Within r²SCAN+rVV10, K4CeY3Se8 (R-3m) is found to have a unit cell volume (hexagonal axes, 48 atoms) of 1403 Å³.
Within PBE, Ti2OsPd (P4/mmm) is found to have a unit cell volume (4 atoms) of 61.68 Å³.
Within PBEsol, tetragonal V2Al (I4/mmm) is found to have a unit cell volume of 82.91 Å³ and a number of formula units Z of 2.
Within r²SCAN, monoclinic Ge2TeS (P21/m) is found to have a unit cell volume of 202.0 Å³, a number of formula units Z of 2 and a volume per atom of 25.25 Å³.
Within r²SCAN, orthorhombic Cs2SiP2 (Ibam) is found to have a unit cell volume of 668.6 Å³, a number of formula units Z of 4 and a volume per atom of 33.43 Å³.
monoclinic Mg10Ag12CdPb (C2/m) was studied in PET-OMat-S (machine-learned potential), where its unit cell volume (48 atoms) equals 915.3 Å³.
cubic MgZnAl4O8 (F-43m) was studied in PBEsol, where its unit cell volume equals 531.7 Å³ and its number of formula units Z equals 4.
Within MACE-MPA-0+D3(BJ) (machine-learned potential), beta-AgI is found to have a unit cell volume of 137.8 Å³ and a number of atoms in the cell of 4.
ScTaS4 (P2/m) was studied in rVV10, where its unit cell volume (Z = 1) equals 128.9 Å³ and its volume per atom equals 21.48 Å³.
Within PBE, gamma'-MoC is found to have a unit cell volume (Z = 4) of 84.00 Å³.
cubic Sr3Ca4La (Im-3m) was studied in PET-OMAD-S (machine-learned potential), where its unit cell volume (Z = 2) equals 689.3 Å³.
CaTiIrAl (P4/nmm) was studied in PET-OMat-S (machine-learned potential), where its unit cell volume equals 140.0 Å³, its number of formula units Z equals 2 and its volume per atom equals 17.50 Å³.